- SnZn3Rh4 [R-3m]: r2SCAN net moment per formula unit 0.00 μB
- Pt2FeLi [I4/mmm]: r2SCAN net moment per formula unit 4.14 μB
- Pt3Co [Pm-3m]: LDA (VWN) net moment per formula unit 2.75 μB
- L12 InZr3: r2SCAN net moment per formula unit 0.00 μB